Task: estimate the r2SCAN+rVV10 result for Cs₂Na₂TiTe₄ [No. 21].
Answer: VB1–VB2 splitting 0.59 eV

Q: What does r2SCAN+rVV10 give for AlPSe₄ [No. 112]?
A: The VB1–VB2 splitting is 0.63 eV.

Q: What does r2SCAN+rVV10 give for C₅H₇BrO₂ [No. 19]?
A: The VB1–VB2 splitting is 0.00 eV.

Task: estimate the r²SCAN result for Lu2Ge2O7 [C2/m].
Answer: VB1–VB2 splitting 0.10 eV

Task: estimate the r2SCAN+rVV10 result for K3YBi2Te6 [C2/m].
Answer: VB1–VB2 splitting 0.01 eV

Q: What does r2SCAN+rVV10 give for Cs₂BaI₂Cl₂ [No. 139]?
A: The VB1–VB2 splitting is 0.00 eV.

Q: What does r2SCAN+rVV10 give for La₃SbS₆ [No. 36]?
A: The VB1–VB2 splitting is 0.29 eV.

Task: estimate the r2SCAN+rVV10 result for HgI₃ [No. 5].
Answer: VB1–VB2 splitting 0.20 eV